Calculated properties

Sc3CuGa5 (P-62m) | HSE06 hybrid DFT | lowest zone-centre optic mode frequency (negative when imaginary) 102.2 cm^-1
Ca2MgO3 (P-3m1) | HSE06 hybrid DFT | lowest zone-centre optic mode frequency (negative when imaginary) 163.5 cm^-1
Na2LaBiTeS3 (Pm), +1% [001] uniaxial strain | r2SCAN meta-GGA | lowest zone-centre optic mode frequency (negative when imaginary) 49.67 cm^-1 | ⟨ε_∞⟩ 6.720 | long-wavelength index of refraction (isotropic average) 2.592
La4Ru4Si3Ge (I4mm), under 0.5 GPa | PET-MAD-S 1.6 (machine-learned potential) | lowest zone-centre optic mode frequency (negative when imaginary) 75.31 cm^-1
InMnGaF6 (P312), under biaxial strain of +3% in the (0001) plane, other dimensions fixed | r2SCAN meta-GGA | lowest zone-centre optic mode frequency (negative when imaginary) 34.07 cm^-1
ScMoN3 (Ama2), +4.5% biaxial strain in the (100) plane | r2SCAN meta-GGA | lowest zone-centre optic mode frequency (negative when imaginary) -85.01 cm^-1
SrTiGe (P4/nmm) | SevenNet-0 (machine-learned potential) (remark: doubtful: it relaxed to a cell whose proportions differ from the given one's by over 8%) | lowest zone-centre optic mode frequency (negative when imaginary) 50.81 cm^-1
AgAl4 (R-3m), -1% [11-20] uniaxial strain | HSE06 hybrid DFT | lowest zone-centre optic mode frequency (negative when imaginary) 71.80 cm^-1
CuCd2AlS4 (I-4) | PET-OMAD-S (machine-learned potential) | lowest zone-centre optic mode frequency (negative when imaginary) 62.01 cm^-1
Nb2VC3 (P4/mmm) | DFT (PBEsol) | lowest zone-centre optic mode frequency (negative when imaginary) 110.0 cm^-1
InGa3N4 (R3m), +2.25% shear strain between [1-100] and [11-20] | SevenNet-0 (machine-learned potential) | lowest zone-centre optic mode frequency (negative when imaginary) 76.29 cm^-1
magnesium metastannate (Pnma) | HSE06 hybrid DFT | lowest zone-centre optic mode frequency (negative when imaginary) -140.2 cm^-1
Rh5Mg (Cmmm) | DFT (PBEsol) | lowest zone-centre optic mode frequency (negative when imaginary) 133.6 cm^-1
Sc2Pd3Sn2 (R3m) | PET-OMAD-S (machine-learned potential) | lowest zone-centre optic mode frequency (negative when imaginary) 70.97 cm^-1
Hf2PdAu3 (P4mm) | PET-OMAD-S (machine-learned potential) | lowest zone-centre optic mode frequency (negative when imaginary) 67.50 cm^-1
SrCdSi (P63/mmc), on the lattice of SrZnSi | BEEF-vdW | lowest zone-centre optic mode frequency (negative when imaginary) 53.55 cm^-1